Calculated properties

According to PBEsol, C12H30I4N2 in C2/m has a conventional cell volume (96 atoms) of 1134 Å³ and a volume per atom of 11.81 Å³.

At the r2SCAN level, Al6C3N2 in R-3m, No. 166 shows a unit cell volume (hexagonal axes) of 369.6 Å³ and a number of atoms in the cell of 33.

According to r2SCAN, ScHfAu4 in Cmmm, No. 65 has a unit cell volume of 218.8 Å³ and a number of atoms in the cell of 12.

According to SevenNet-0 (machine-learned potential), VMn2Cd in Cmmm, No. 65 (remark: doubtful: it relaxed to a cell whose proportions differ from the given one's by over 8%) has a unit cell volume (Z = 2) of 115.4 Å³.

At the LDA level, MgO in P4/mmm shows a conventional cell volume (Z = 1) of 29.80 Å³.

According to r2SCAN, Pb2GeSn in R-3m has a unit cell volume (hexagonal axes) of 847.8 Å³, a number of formula units Z of 6 and a volume per atom of 35.33 Å³.

At the r2SCAN+rVV10 level, Lu(NH3)Cl3 in P-1, No. 2 shows a conventional cell volume of 562.2 Å³ and a number of formula units Z of 4.

At the r2SCAN level, UAu2Si2 in P4/nmm, No. 129 shows a cell volume of 190.2 Å³ and a number of atoms in the cell of 10.

At the PBEsol level, PtCu3 in P63/mmc, No. 194 shows a conventional cell volume of 98.61 Å³ and a number of formula units Z of 2.

At the SCAN+rVV10 level, SrLaNO in R3m, No. 160 shows a conventional cell volume (hexagonal axes) of 215.4 Å³ and a number of atoms in the cell of 12.

According to LDA, tetragonal NiZn has a volume of the conventional unit cell (2 atoms) of 22.03 Å³.

At the PBEsol level, Cs2ZnSi in Cmcm, No. 63 shows a volume of the conventional unit cell (Z = 4) of 576.1 Å³.

According to PBE, Cs2AgBiBr6 in Fm-3m has a cell volume V of 1525 Å³ and a number of atoms in the cell of 40.

According to PBEsol, FeCoGa in P3m1 has a unit-cell volume (Z = 2) of 67.49 Å³.

According to r2SCAN, LiNb2B6 in P6/mmm, No. 191 has a cell volume V (Z = 1) of 80.37 Å³.

At the HSE06 level, RbLiWO4 in P31c, No. 159 shows a cell volume V of 262.8 Å³, a number of atoms in the cell of 14 and a volume per atom of 18.77 Å³.

At the PBEsol level, Nb2FeCoNi2GaAl in Pmm2, No. 25 shows a unit-cell volume (8 atoms) of 102.8 Å³ and a volume per atom of 12.84 Å³.

At the r2SCAN+U level, BaW(PO4)2 in C2/m, No. 12 shows a unit cell volume of 341.5 Å³, a number of atoms in the cell of 24 and a volume per atom of 14.23 Å³.

According to r2SCAN+rVV10, In4I3Cl2 in C2/m, No. 12 has a conventional cell volume of 606.8 Å³ and a number of atoms in the cell of 18.

At the MACE-MPA-0 (machine-learned potential) level, CaCo2Si2N in I4/mmm, No. 139 shows a cell volume V of 161.4 Å³ and a number of formula units Z of 2.

According to r2SCAN+D4, hcp Hf in P63/mmc has a unit cell volume of 44.54 Å³ and a number of atoms in the cell of 2.

According to PET-MAD-S 1.6 (machine-learned potential), Cs2Pb2Cl3Br3 in P-4m2 has a unit-cell volume of 392.7 Å³ and a number of atoms in the cell of 10.

According to PBEsol, TiGe3C4 in P3m1, No. 156 has a unit cell volume (Z = 1) of 97.41 Å³.

According to HSE06+D3(BJ), SnPtMo2S8 in P-6m2, No. 187 has a unit cell volume (12 atoms) of 217.4 Å³.